- tetragonal Cu2GaBTe4 (I-4, tetragonal), uniaxial strain ∥ [100]: +0.5%: r2SCAN meta-GGA minimum optical phonon frequency ω_min at the Γ point (imaginary modes negative) 62.96 cm^-1
- trigonal VMoC (P3m1, trigonal): r2SCAN meta-GGA bulk modulus K 260 GPa
- Pt3In7 (Im-3m), (110) surface, ending in half a plane of In over Pt: r2SCAN meta-GGA outward relaxation of surface In atoms relative to the slab center -0.26 Å
- tetragonal La2Pd4GeSi3 (P-4m2, tetragonal): r2SCAN meta-GGA ε_2^inter(3 eV) 6.5, ε_2^inter(5 eV) 7.2
- monoclinic Sr3Co2O6 (C2/c, monoclinic): r2SCAN+U shifted to the HSE06 gap n(0) 2.11, optical permittivity ε_opt 4.47, n at 589 nm 2.22, long-wavelength birefringence 0.221, birefringence at a wavelength of 589 nm 0.299, Abbe coefficient 12
- Ba4Rh2AuZn (P-6m2): optB88-vdW electronic density of states near the Fermi level (within about 0.2 eV) 0.848 states/eV per atom
- Rb2PmHoS4 (P2/m): r2SCAN+rVV10 shifted to the HSE06 gap (remark: 4f levels left out) optical absorption edge at 1 μm⁻¹ (direct transitions only) 3.65 eV, calculated E_onset − E_g 0.51 eV, optical absorption edge at 10 μm⁻¹ (direct transitions only) 3.80 eV, 589 nm absorption coefficient due to k-conserving transitions 0.00 per μm, ideal solar cell efficiency for a 0.5 μm thick absorber with direct absorption only 0.8 %
- Y2(CN2)3 (C2/m), P on N's site, site 4i at 0.01 0 0.24, in equilibrium with the phases into which the crystal would decompose: r2SCAN with HSE06 band edges (remark: further charges may be stable) formation energy in the +4 charge state with the Fermi level at the valence band maximum 1.57 eV, formation energy in the +3 charge state with the Fermi level at the valence band maximum 2.12 eV, formation energy in the +2 charge state with the Fermi level at the valence band maximum 1.96 eV, formation energy in the +1 charge state with the Fermi level at the valence band maximum 3.00 eV, formation energy in the 0 charge state with the Fermi level at the valence band maximum 4.16 eV